Calculations on Zn3In2Te6 (R3) with HSEsol yield a cell volume V (hexagonal axes) of 1025 Å³ and a number of atoms in the cell of 33. With PBE+D3(BJ), we obtain for WMoSe2Te2 (Pmn21) a volume of the unit cell of 268.2 Å³ and a number of formula units Z of 2. Calculations on SrLa2Sn2 (P4/mbm) with r2SCAN yield a volume of the conventional unit cell (10 atoms) of 346.1 Å³. With PBEsol, we obtain for rock-salt HfN (Fm-3m) a unit-cell volume of 90.99 Å³, a number of atoms in the cell of 8 and a volume per atom of 11.37 Å³.